DFT results

Within r²SCAN+D3(BJ), TeS₂ (tellurium disulfide) (P-3m1) is found to have a volumetric mass density of 4.355 g/cm3, an average nearest-neighbor distance of 2.677 Å, an a of 3.789 Å, a c-axis lattice parameter of 5.880 Å and a shortest distance between tellurium and a neighbouring atom of 2.677 Å.
Within r2SCAN, Sb₂O₃ (diantimony trioxide) (P4₂/nmc) is found to have a volumetric mass density of 5.78 g/cm3 and an atomisation energy per atom of 4.07 eV atom⁻¹. In the lab, Sb2O3 (phase not stated) shows a cohesive energy of 4.0547 eV per atom (0 K). In the lab, Sb2O3 (valentinite, orthorhombic, Pccn) shows a density of 5.8292 g/cm³ (X-ray).
Within r²SCAN+rVV10, glassy (BaO)₀.₃₈(HfO₂)₀.₃₈(ZrO₂)₀.₂₄ (remark: a learned potential made the glass) is found to have a gravimetric density of 6.602 g/cm3, a Young's modulus (Y) of 75.941 GPa, an average coordination number of the cations of 6.354, a mean bond length of 2.383 Å and a formation energy relative to the pure elements of -3.546 eV atom⁻¹.
Zr4GeC2 (Cmcm) was studied in r²SCAN+rVV10, where its volumetric mass density equals 6.73 g/cm3, its energy above the convex hull of competing phases equals 41 meV per atom, its atomisation energy per atom equals 7.13 eV atom⁻¹ and its N(EF) equals 0.43 per eV per atom.
FeHfGe (P-62m) was studied in r2SCAN, where its volumetric mass density equals 10.91 g/cm3, its energy above the convex hull of competing phases equals 21 meV per atom and its atomisation energy per atom equals 5.51 eV atom⁻¹.
Within r2SCAN, RuZrO₄ (P2₁/c) is found to have a volumetric mass density of 6.35 g/cm3, an energy above the convex hull of competing phases of 51 meV per atom, an atomisation energy per atom of 6.31 eV atom⁻¹ and a N(EF) of 0.23 per eV per atom.
Within r2SCAN, InVNbC (P-3m1) is found to have a volumetric mass density of 7.673 g/cm3, an average nearest-neighbor distance of 2.315 Å, an a of 3.123 Å, a c-axis lattice parameter of 13.88 Å and a mean Nb-site bond distance (CN = 3) of 2.177 Å.
ZnCaOSe (P6₃mc) was studied in r2SCAN, where its volumetric mass density equals 4.45 g/cm3, its energy above the convex hull of competing phases equals 27 meV per atom and its atomisation energy per atom equals 4.24 eV atom⁻¹.